With DFT (PBEsol), we obtain for CaZn2WO6 in R3, No. 146 a volume of the unit cell (hexagonal axes, Z = 3) of 354.1 Å³.
Calculations on CsK2La3S6 in C2/m, No. 12 with PET-OMAD-S (machine-learned potential) yield a volume of the conventional unit cell (Z = 2) of 706.4 Å³.
Calculations on GaAlBP3 in Imm2 with DFT (PBEsol) (remark: doubtful: it relaxed to a cell whose proportions differ from the given one's by over 8%) yield a cell volume (12 atoms) of 205.4 Å³.
Calculations on TiMo3 in R-3m, No. 166 with DFT (PBE) yield a unit cell volume (hexagonal axes, Z = 3) of 190.4 Å³.
With AM05+SOC, we obtain for ordered Ba0.5Sr0.25Ca0.25 in F-43m, No. 216 a conventional cell volume (16 atoms) of 847.9 Å³ and a volume per atom of 52.99 Å³.
With RPBE, we obtain for AlN in Fm-3m a unit cell volume (Z = 4) of 68.50 Å³ and a volume per atom of 8.562 Å³.
Calculations on La4Zr4BiPb3 in I4mm, No. 107 with r2SCAN meta-GGA yield a volume of the conventional unit cell of 718.4 Å³ and a number of atoms in the cell of 24.
With AM05, we obtain for HfFeRhAl in F-43m, No. 216 a unit-cell volume (16 atoms) of 226.3 Å³.
Calculations on Zr2HgGa in P4/mmm, No. 123 with PET-OMat-S (machine-learned potential) yield a unit cell volume of 80.55 Å³, a number of atoms in the cell of 4 and a volume per atom of 20.14 Å³.
With HSE06 hybrid DFT, we obtain for CdSe in P42/mnm a cell volume (Z = 4) of 244.0 Å³.
With DFT (PBE), we obtain for CaF2-type cobalt disilicide a unit cell volume (Z = 4) of 155.0 Å³ and a volume per atom of 12.92 Å³.
Calculations on InB2N3 in Cmc2_1, No. 36 with PET-OMAD-S (machine-learned potential) yield a cell volume (24 atoms) of 199.2 Å³.
Calculations on ordered SnS0.5Se0.5 in Pmn2_1, No. 31 with PET-MAD-S 1.6 (machine-learned potential) (remark: doubtful: it relaxed to a cell whose proportions differ from the given one's by over 8%) yield a cell volume V of 214.1 Å³, a number of atoms in the cell of 8 and a volume per atom of 26.76 Å³.
Calculations on Ti7Al in P-6m2, No. 187 with r2SCAN meta-GGA yield a cell volume V (8 atoms) of 136.0 Å³.
Calculations on PHCl8 in Cm with r2SCAN+D4 yield a cell volume V of 548.8 Å³, a number of atoms in the cell of 20 and a volume per atom of 27.44 Å³.
With r2SCAN+rVV10, we obtain for Rb2AuSb in Cmcm a unit-cell volume (16 atoms) of 584.8 Å³.
Calculations on TaOBrCl2 in C2/m with r2SCAN+rVV10 yield a unit-cell volume of 475.6 Å³ and a number of atoms in the cell of 20.
With PBE+D4, we obtain for AlBAs2 in P-6m2, No. 187 a unit cell volume (Z = 1) of 85.31 Å³.
With SevenNet-l3i5 (machine-learned potential), we obtain for MgPdO3 in P6_322, No. 182 a cell volume of 115.6 Å³ and a number of formula units Z of 2.
Calculations on In2Ga2AlSb5 in I-4m2 with HISS yield a cell volume of 615.5 Å³ and a number of formula units Z of 2.
Calculations on ScTi3Sb4 in R-3m, No. 166 with r2SCAN+rVV10 yield a volume of the unit cell (hexagonal axes) of 1630 Å³ and a number of formula units Z of 9.
Calculations on Al3P2As in P3m1 with PET-OMAD-S (machine-learned potential) yield a unit cell volume of 127.4 Å³, a number of atoms in the cell of 6 and a volume per atom of 21.24 Å³.
Calculations on LiInGeF6 in P312, No. 149 with DFT-LDA yield a cell volume V of 127.5 Å³ and a number of formula units Z of 1.
Calculations on sulphur in P3_121, No. 152 with SevenNet-0 (machine-learned potential) (remark: doubtful: it relaxed to a cell whose proportions differ from the given one's by over 8%) yield a cell volume V of 94.07 Å³ and a number of atoms in the cell of 3.